Computed values

1. CuBiOTe [P4/nmm], +1.5% uniaxial strain along [100], other dimensions held: DFT-PBEsol wavenumber of the lowest-lying optical phonon at the Brillouin zone centre (negative if imaginary) 41.87 cm⁻¹
2. Ni₃In₂Te₂ [R3̄m]: SevenNet-0 (machine-learned potential) wavenumber of the lowest-lying optical phonon at the Brillouin zone centre (negative if imaginary) -39.68 cm⁻¹
3. Zn₄SeTe₃ [Pmm2]: r2SCAN+D4 wavenumber of the lowest-lying optical phonon at the Brillouin zone centre (negative if imaginary) 50.81 cm⁻¹, orientationally averaged electronic relative permittivity εr,∞ 7.546, n_avg (long-wavelength limit, mean over directions) 2.747
4. Al2TeS4 [C2/m], on the lattice of Ga2TeS4: r2SCAN+D3(BJ) wavenumber of the lowest-lying optical phonon at the Brillouin zone centre (negative if imaginary) 47.10 cm⁻¹
5. TiMoGeC3 [P3m1], +1.6% biaxial strain in the (0001) plane, other dimensions held: PET-MAD-S 1.6 (machine-learned potential) wavenumber of the lowest-lying optical phonon at the Brillouin zone centre (negative if imaginary) 55.72 cm⁻¹
6. Mg₂Pb₃ [R3̄m], +3.6% shear strain between [0001] and [11-20]: DFT-HSE06 wavenumber of the lowest-lying optical phonon at the Brillouin zone centre (negative if imaginary) 10.51 cm⁻¹
7. In₄NP₃ [R3m], +2% biaxial strain in the (0001) plane: PET-OMAD-S (machine-learned potential) wavenumber of the lowest-lying optical phonon at the Brillouin zone centre (negative if imaginary) 42.52 cm⁻¹
8. RaAlInTe₄ [I222], +1.2% uniaxial strain along [100]: PET-MAD-S 1.6 (machine-learned potential) wavenumber of the lowest-lying optical phonon at the Brillouin zone centre (negative if imaginary) 20.71 cm⁻¹
9. Rh₂ZnIn [P4/mmm], on the lattice of Rh2ZnAl: PET-MAD-S 1.6 (machine-learned potential) wavenumber of the lowest-lying optical phonon at the Brillouin zone centre (negative if imaginary) 167.8 cm⁻¹
10. Pd4AgGaP [P4/mmm]: DFT-HSE06 wavenumber of the lowest-lying optical phonon at the Brillouin zone centre (negative if imaginary) 71.48 cm⁻¹
11. SrCaPt₃Zn [R3m], +1.5% uniaxial strain along [1-100], other dimensions held: DFT-PBEsol wavenumber of the lowest-lying optical phonon at the Brillouin zone centre (negative if imaginary) 75.20 cm⁻¹
12. YPd₂As₂ [P3̄m1]: DFT-PBEsol wavenumber of the lowest-lying optical phonon at the Brillouin zone centre (negative if imaginary) 90.42 cm⁻¹, phonon-induced electrical resistivity parallel to the basal plane at 300 K 25.84 μΩ-cm, phonon-limited resistivity along the c axis at 300 K 26.72 μΩ-cm, EPC constant λ 0.445, average distance an electron travels between collisions at 300 K 5.995 nm
13. Ga₃BN₃As [P3m1]: DFT-r2SCAN wavenumber of the lowest-lying optical phonon at the Brillouin zone centre (negative if imaginary) 91.93 cm⁻¹
14. r-BN [R3m], at 1.5 GPa: DFT (LDA) wavenumber of the lowest-lying optical phonon at the Brillouin zone centre (negative if imaginary) 713.0 cm⁻¹
15. Sr2PtSe [R-3m]: DFT-PBEsol wavenumber of the lowest-lying optical phonon at the Brillouin zone centre (negative if imaginary) 80.16 cm⁻¹
16. Mg₂LuAu₂Ga₂ [R3̄m]: PET-OMat-S (machine-learned potential) wavenumber of the lowest-lying optical phonon at the Brillouin zone centre (negative if imaginary) 59.93 cm⁻¹